Simulation summary

We ran r2SCAN+U on CuMgSi4O10 [P4/ncc] and found that its nearest-neighbour bond length d(Si–O) is 1.60 Å, its nearest-neighbour bond length d(Cu–O) is 1.96 Å and its nearest-neighbour bond length d(Mg–O) is 2.13 Å.